Calculated properties

With r2SCAN meta-GGA, we obtain for tetragonal UNi<sub>2</sub>Si<sub>2</sub> [#139] a width of the hyperbolic region of 0.00 eV and an absorptive part ε<sub>2</sub> of the interband dielectric function averaged from 800 to 2500 nm of 36. With r2SCAN meta-GGA, we obtain for orthorhombic YPd<sub>5</sub>Au<sub>2</sub> [#55] a CIE L* of 79, an a* of 3, a b* value of 5 and a C* of 5.